Computed values

Task: estimate the PET-OMat-S (machine-learned potential) result for PtNi5 [Cmmm].
Answer: unit cell volume (12 atoms) 140.0 Å³

Q: What does PBEsol give for TiNb2Ga [P4/mmm]?
A: The unit cell volume is 65.41 Å³ and the number of formula units Z is 1.

Task: estimate the r²SCAN+rVV10 result for C6H6FN [Pca21].
Answer: unit cell volume 485.0 Å³ and number of formula units Z 4

Task: estimate the BLYP result for NiLuSi3 [#65].
Answer: unit cell volume (Z = 4) 333.2 Å³

Q: What does rev-vdW-DF2 give for AlYCO [#186]?
A: The unit cell volume is 107.1 Å³ and the number of formula units Z is 2.

Q: What does PBEsol give for Al2TaTi [#139]?
A: The unit cell volume is 127.8 Å³ and the number of formula units Z is 2.

Q: What does PET-OMat-S (machine-learned potential) give for LiO [#189]?
A: The unit cell volume is 101.0 Å³ and the number of atoms in the cell is 12.

Task: estimate the r2SCAN result for LaSr12Ba3 [#123].
Answer: unit cell volume 911.5 Å³ and number of formula units Z 1

Q: What does r2SCAN give for RhV6Si [#200]?
A: The unit cell volume (8 atoms) is 105.0 Å³.

Q: What does r²SCAN+rVV10 give for NF7C [#11]?
A: The unit cell volume (18 atoms) is 232.9 Å³.

Task: estimate the r2SCAN result for TlLiCs2Cl6 [#225].
Answer: unit cell volume 1138 Å³ and number of atoms in the cell 40

Task: estimate the r2SCAN result for EuZrS3 [Pnma].
Answer: unit cell volume (20 atoms) 458.8 Å³ and volume per atom 22.94 Å³

Task: estimate the r2SCAN result for ZrTaCo4 [F-43m].
Answer: unit cell volume 320.6 Å³ and number of atoms in the cell 24

Task: estimate the PET-MAD-S 1.6 (machine-learned potential) result for CaB6 [#221].
Answer: unit cell volume (7 atoms) 70.36 Å³

Q: What does r²SCAN+rVV10 give for Bi5Pd2 [#15]?
A: The unit cell volume is 721.8 Å³, the number of atoms in the cell is 28 and the volume per atom is 25.78 Å³.

Q: What does HSE06 give for PdNiNb2Ta2 [#99]?
A: The unit cell volume (6 atoms) is 96.74 Å³ and the volume per atom is 16.12 Å³.

Task: estimate the PET-OMAD-S (machine-learned potential) result for Al3Ga2P5 [#5].
Answer: unit cell volume 406.5 Å³ and number of formula units Z 2

Q: What does MACE-MPA-0 (machine-learned potential) give for NaGaSeTe [P4mm]?
A: The unit cell volume is 96.93 Å³, the number of formula units Z is 1 and the volume per atom is 24.23 Å³.

Q: What does r²SCAN+rVV10 give for InSbSe [#156]?
A: The unit cell volume is 188.9 Å³ and the number of atoms in the cell is 6.

Q: What does r²SCAN+rVV10 give for In3Sc8Ca3S16 [#12]?
A: The unit cell volume is 1312 Å³ and the number of formula units Z is 2.

Task: estimate the PBEsol result for antiperovskite SnBa3O.
Answer: unit cell volume (5 atoms) 156.7 Å³ and volume per atom 31.33 Å³

Q: What does SCAN0 give for MgLi2H4 [#139]?
A: The unit cell volume is 141.8 Å³ and the number of formula units Z is 2.

Task: estimate the r2SCAN result for K2O [#136].
Answer: unit cell volume (Z = 2) 154.3 Å³

Task: estimate the r²SCAN+U result for FeP2O7 [#9].
Answer: unit cell volume 516.4 Å³ and number of atoms in the cell 40

Task: estimate the r²SCAN+rVV10 result for sphalerite ZnTe.
Answer: unit cell volume 225.0 Å³, number of atoms in the cell 8 and volume per atom 28.13 Å³

Q: What does r2SCAN give for ZnMg2La [#216]?
A: The unit cell volume (Z = 4) is 382.6 Å³.

Q: What does r²SCAN+rVV10 give for C20H32Cl2MnN4O12 [P-1]?
A: The unit cell volume (71 atoms) is 654.6 Å³ and the volume per atom is 9.220 Å³.

Task: estimate the r2SCAN result for GeO2 [#122].
Answer: unit cell volume 192.0 Å³ and number of atoms in the cell 12

Q: What does PBE+D3(BJ) give for HfTiS4 [P-3m1]?
A: The unit cell volume is 119.5 Å³, the number of formula units Z is 1 and the volume per atom is 19.91 Å³.

Q: What does PBEsol give for LuPo [#225]?
A: The unit cell volume is 232.2 Å³ and the number of formula units Z is 4.

Task: estimate the r2SCAN result for PuNi3-type Ir3Y.
Answer: unit cell volume (hexagonal axes, 36 atoms) 631.4 Å³ and volume per atom 17.54 Å³

Q: What does r²SCAN+U+rVV10 give for scacchite (MnCl2) [#166]?
A: The unit cell volume (hexagonal axes) is 205.7 Å³ and the number of atoms in the cell is 9.